Calculated properties

Formula & Space group & System & Theory & Result \\
\hline
Bi$_5$Ru$_2$O$_{12}$ (bismuth ruthenium oxide) & C2/m, #12 & j: 0.2, double counting: following, bands: r2scan, kelvin: 600 & r2SCAN+DMFT at 600 K with J = 0.2 eV & magnetic ions' share of the states at the poorer edge of the gap by DMFT, taken as 0 if there is no gap or a wide band sets it 0.00 % \\
CaPd$_2$Au$_4$ intermetallic & I4/mmm, #139 & - & DFT-PBEsol & density of states within about 0.2 eV of the Fermi level 0.363 states/eV per atom; shear modulus (Hill average) 40.55 GPa; Young's modulus (Hill average) 110.7 GPa; elastic constant C11 179.9 GPa; elastic constant C12 132.9 GPa; elastic constant C13 94.47 GPa \\
Ta$_2$FeB$_2$ (tantalum iron boride) & Immm, #71 & - & DFT-r2SCAN & magnetisation 0.42 T; spin polarisation at Fermi level 26 % \\
La$_2$Sb$_2$O$_7$ & P1, #1 & - & DFT-r2SCAN & shear modulus 55.7 GPa; Young's modulus 141 GPa; Poisson ratio 0.26; density 6.33 g/cm³; hydrostatic bulk modulus 97.7 GPa; universal anisotropy index 0.26 \\